hexagonal Zr2NiAs2 (P63/mmc, No. 194) was studied in r2SCAN, where its total spin moment equals 0.00 μB per formula unit.
tetragonal Pu2Pt2Sn (P4/mbm, No. 127) was studied in HISS (remark: other calculations of this phase find no net moment), where its total spin moment equals 10.36 μB per formula unit.